r²SCAN+U gives rhombohedral NiSnF₆ (space group R-3) a Ni spin moment magnitude (with SOC) of 1.76 μB.
r2SCAN meta-GGA gives cubic Fr₂RbCmF₆ (space group Fm-3m) a Cm spin moment magnitude (with SOC) of 6.17 μB and a net μ_spin (SOC) of 6.83 μB per formula unit.
r2SCAN meta-GGA gives hexagonal Ba₃LuRuIrO₉ (space group P6₃mc) a Ru spin moment magnitude (with SOC) of 1.17 μB.
r²SCAN+rVV10 gives rhombohedral NaOsCl₆ (space group R-3) an Os spin moment magnitude (with SOC) of 1.53 μB.
r2SCAN meta-GGA gives tetragonal Zr₂TiPt (space group P4/mmm) a Ti spin moment magnitude (with SOC) of 1.35 μB.
r²SCAN+U gives rhombohedral La₂FeSnO₆ (space group R-3) a Fe spin moment magnitude (with SOC) of 3.48 μB.
r²SCAN+U gives monoclinic Na₂TlFeO₄ (space group P2/m) a Fe spin moment magnitude (with SOC) of 4.04 μB.
r2SCAN meta-GGA gives MnIr6Ga5 (space group Cmmm) a Mn spin moment magnitude (with SOC) of 3.92 μB, an Ir spin moment magnitude (with SOC) of 0.13 μB and a net μ_spin (SOC) of 4.72 μB per formula unit.
r2SCAN meta-GGA gives Li4Sc3TaS8 (space group R-3m) a Ta spin moment magnitude (with SOC) of 0.65 μB.
r2SCAN meta-GGA predicts that orthorhombic ScHf₂Co₄Si₄ (space group Immm) has a Co spin moment magnitude (with SOC) of 0.49 μB and a net μ_spin (SOC) of 1.55 μB per formula unit.
r2SCAN meta-GGA gives triclinic RhSnF₆ (space group P-1) a Rh spin moment magnitude (with SOC) of 0.71 μB and a net μ_spin (SOC) of 1.01 μB per formula unit.
r2SCAN meta-GGA predicts that orthorhombic Cu₂US₄ (space group Imma) has a U spin moment magnitude (with SOC) of 1.09 μB.
r2SCAN meta-GGA gives monoclinic Na₂CeNpN₄ (space group P2/m) a Np spin moment magnitude (with SOC) of 0.99 μB.
r²SCAN+rVV10 gives monoclinic K₂ReBr₄Cl₂ (space group C2/m) a Re spin moment magnitude (with SOC) of 1.78 μB.
r2SCAN meta-GGA gives rhombohedral Y₃MnAu₅ (space group R-3) a Mn spin moment magnitude (with SOC) of 4.21 μB.
r2SCAN meta-GGA gives orthorhombic TiNiRhPt (space group Pmmm) a Ni spin moment magnitude (with SOC) of 0.58 μB, a Rh spin moment magnitude (with SOC) of 0.24 μB and a net μ_spin (SOC) of 0.68 μB per formula unit.
r²SCAN+rVV10 predicts that orthorhombic EuI₂ (space group Pnma) has a Eu spin moment magnitude (with SOC) of 6.91 μB and a net μ_spin (SOC) of 6.98 μB per formula unit.
r²SCAN+rVV10 gives CsZnUS3 (space group Cmcm) a U spin moment magnitude (with SOC) of 2.46 μB and a net μ_spin (SOC) of 2.88 μB per formula unit.
r²SCAN+U gives monoclinic BiMnO₄ (space group P2/c) a Mn spin moment magnitude (with SOC) of 2.58 μB.
r²SCAN+U+rVV10 gives triclinic TlVHCl₆ (space group P1) a V spin moment magnitude (with SOC) of 0.93 μB and a net μ_spin (SOC) of 1.00 μB per formula unit.
r2SCAN meta-GGA gives monoclinic Cr₂Pu₅S₁₂ (space group C2/m) a Cr spin moment magnitude (with SOC) of 2.65 μB, a S spin moment magnitude (with SOC) of 0.10 μB and a net μ_spin (SOC) of 27.24 μB per formula unit.
r2SCAN meta-GGA predicts that hexagonal TaV₂InC₂ (space group P6₃/mmc) has a V spin moment magnitude (with SOC) of 0.60 μB.
r2SCAN meta-GGA gives hexagonal ScMn₆Sn₂Ge₄ (space group P6/mmm) a Mn spin moment magnitude (with SOC) of 2.53 μB.
r²SCAN+U predicts that monoclinic SrBi₄Fe₄TiO₁₅ (space group Cm) has a Fe spin moment magnitude (with SOC) of 3.77 μB.